monoclinic BeAs2 (C2/c) | DFT (r2SCAN) | modulus of elasticity in shear: 58.6 GPa | elastic modulus: 140 GPa | transverse contraction ratio: 0.20 | ρ_calc: 4.65 g cm⁻³ | bulk modulus: 76.7 GPa | universal elastic anisotropy index: 0.26
monoclinic La4InTe2Se (P2/m) | r²SCAN+rVV10 | modulus of elasticity in shear: 27.6 GPa | elastic modulus: 71.3 GPa | transverse contraction ratio: 0.29 | ρ_calc: 6.35 g cm⁻³ | bulk modulus: 56.7 GPa | universal elastic anisotropy index: 3.2
orthorhombic Hg2PO3F (Ibam) | DFT (r2SCAN) | mean energy of the longitudinal polar phonons: 34 meV
monoclinic Rb4AuICl2 (P2/m), neutral I vacancy, cell size N_atoms = 32 | r²SCAN+D3(BJ)-ATM | net spin magnetisation per cell: 1 Bohr magnetons | maximum local spin moment: 0.018 Bohr magnetons
cubic ordered ZnTe0.75Se0.25 (P-43m) | hybrid DFT (HSE06) | net magnetization: 0.00 μ_B/atom
monoclinic Sr2LaTaO6 (Pc) | DFT (r2SCAN) | E_f: -3.38 eV/atom
rhombohedral Ag3Bi3SnS8 (R-3m) | DFT (r2SCAN) | valence-band hole effective mass within the ab plane: 0.32 m_e | mh* (∥ c): 0.55 m_e
orthorhombic BaAl2Te2Se2 (Cccm), electron carriers | r²SCAN+SOC | maximum power factor divided by relaxation time at room temperature: 4.6 ×10¹⁰ W/(m K² s) | maximum power factor divided by relaxation time at 600 K: 14 ×10¹⁰ W/(m K² s) | maximum power factor divided by relaxation time at 900 K: 22 ×10¹⁰ W/(m K² s)
tetragonal V2AuSn (I4/mmm) | DFT (r2SCAN) | average Bader volume per V atom: 12.3 Å^3 | average Bader volume per Au atom: 22.7 Å^3 | average Bader volume per Sn atom: 20.2 Å^3
orthorhombic SrAu2P4 (Fddd), p-type conduction | r²SCAN+SOC (remark: The undoped crystal's own electrons and holes change the coefficient by 10 μV/K or more up to 10¹⁸ per cm³ at 300 K, up to 10¹⁹ at 600 K and up to 10²⁰ at 900 K, and the second set's often at heavier doping and lower temperature too. Those values hang on the gap, and on giving electrons and holes the same relaxation time. r2SCAN usually makes a gap too narrow. HSE06 gives these bands a gap of 0.45 eV) | Seebeck coefficient S at T = 600 K and doping concentration 1e+18 cm⁻³: 87 μV K⁻¹ | Seebeck coefficient S at T = 600 K and doping concentration 1e+19 cm⁻³: 184 μV K⁻¹ | Seebeck coefficient S at T = 600 K and doping concentration 1e+20 cm⁻³: 180 μV K⁻¹ | Seebeck coefficient S at T = 600 K and doping concentration 1e+21 cm⁻³: 34 μV K⁻¹
Ba3B2N4 (Immm) | DFT (r2SCAN) | B-site Vzz: -3.41 ×10²¹ V/m² | boron electric field gradient (EFG) asymmetry parameter: 0.01 | magnitude of the B quadrupole coupling constant: 3.35 MHz | highest-frequency B NQR line: 1.67 MHz | N-site Vzz: -2.04 ×10²¹ V/m² | nitrogen electric field gradient (EFG) asymmetry parameter: 0.07
CdZn4Se5 (R3m), holes | r²SCAN+SOC | highest power factor normalised by the relaxation time at 600 K with a Seebeck coefficient of magnitude no less than 100 microvolts per K: 7.8 ×10¹⁰ W/(m K² s)